Compound; Symmetry; Method; Result
CuZrF₆; C2/m, No. 12; CHGNet 0.3.0+D3(BJ) (machine-learned potential); "volume of the unit cell (Z = 2) 253.0 Å³; volume per atom 15.81 Å³"
CdHgMg₄S₆; P3m1, No. 156; r²SCAN; "volume of the unit cell 284.3 Å³; number of atoms in the cell 12"
Au4Al; F-43m; r²SCAN; volume of the unit cell (80 atoms) 1375 Å³
hcp Au; P63/mmc; WC; "volume of the unit cell 34.34 Å³; number of atoms in the cell 2"
PdCu₁₅; P-6m2, No. 187; PBEsol; "volume of the unit cell (Z = 1) 185.2 Å³; volume per atom 11.58 Å³"
NaSeO₂F; P2₁/m, No. 11; SevenNet-0 (machine-learned potential); "volume of the unit cell 160.9 Å³; number of atoms in the cell 10"
SrCr₂Sb₂; P-3m1, No. 164; r²SCAN; volume of the unit cell (Z = 1) 140.8 Å³
iridarsenite (IrAs2); P21/c; MS2; "volume of the unit cell 206.2 Å³; number of atoms in the cell 12; volume per atom 17.18 Å³"
PdPt2Sb2; R-3m; PBEsol; "volume of the unit cell (hexagonal axes) 292.9 Å³; number of atoms in the cell 15"
PbB₂F₈; P-3m1, No. 164; r2SCAN+rVV10; volume of the unit cell (Z = 1) 137.8 Å³
ZrCrCo; Amm2, No. 38; r²SCAN; "volume of the unit cell 358.8 Å³; number of atoms in the cell 24"
ThCrH₈; Amm2, No. 38; r²SCAN; volume of the unit cell (20 atoms) 149.2 Å³